First-principles data

r2SCAN meta-GGA run on Nb3Pd2 in I4/mmm, #139, -1.5% (001) biaxial strain finished: minimum optical phonon frequency ω_min at the Γ point (imaginary modes negative) = 82.44 1/cm
r2SCAN+U+rVV10 run on Tl3VBr7 in C2, #5 finished: mean Bader basin volume V_Bader of Tl = 30.2 Å3, mean Bader basin volume V_Bader of V = 10.2 Å3, mean Bader basin volume V_Bader of Br = 34.2 Å3
r2SCAN+rVV10 run on Mg2CdSe3 in Cc, #9 finished: specific heat capacity at constant volume c_V (T = 298 K) = 0.351 kJ/(kg K)
r2SCAN+U run on cubic PbVO3 finished: theoretical band gap of the insulating spin channel = 2.15 eV
HSE06 hybrid DFT run on MnRu2O6 in P-31m finished: theoretical smallest direct band-gap energy E_g,dir = 0.51 eV, density ρ = 5.98 g/cm3, energy above the convex hull of competing phases = 90 meV per atom
r2SCAN+U run on K3MgNi2F9 in P-3m1, #164 finished: Néel temperature = 60 K, magnetic transition temperature from mean-field theory (MFT) = 135 K, Curie–Weiss θ = -142 K, spin wave (SW) bandwidth W_SW = 35 meV, speed of the fastest magnons = 12 km s⁻¹, minimum spin-wave velocity = 3.4 km s⁻¹
r2SCAN meta-GGA run on ZrIn2 in Pnma, #62 finished: average net Bader charge per Zr atom = 1.07 e, average net Bader charge per In atom = -0.54 e
r2SCAN+rVV10 run on hexagonal Sb2Te in P-3m1, at 600 K finished: size of cubic forces relative to harmonic forces in per cent for classical thermal motion = 27, Γ_4ph as a percentage of Γ_total for heat-carrying phonons = 24, percentage of lattice thermal conductivity from wave-like tunnelling = 17
r2SCAN+rVV10 run on La4ThP5 in I4/m, #87 finished: interband ε_2 at 0.5 eV = 1.4, interband ε_2 at 0.75 eV = 0.51, interband ε_2 at 1 eV = 0.30, interband ε_2 at 1.25 eV = 0.52, interband ε_2 at 1.5 eV = 3.1, interband ε_2 at 2 eV = 7.9
DFT (PBEsol) run on (11-20) WC-type vanadium(III) nitride surface finished: surface energy γ = 3.68 J m-2
r2SCAN meta-GGA run on Ac3Al4Si6 in P-3m1, #164 finished: (ρλ)_max (worst transport axis) = 229 ×10⁻¹⁶ Ω m²
r2SCAN meta-GGA run on Sr5Ga2As in I4/mcm, #140 finished: Ga 4s orbital occupancy per atom = 1.5, E_F-referenced center of mass of the occupied Ga 4s partial DOS = -5.82 eV, Ga 4p orbital occupancy per atom = 3.2, E_F-referenced center of mass of the occupied Ga 4p partial DOS = -1.19 eV, As 4s orbital occupancy per atom = 1.8, E_F-referenced center of mass of the occupied As 4s partial DOS = -10.28 eV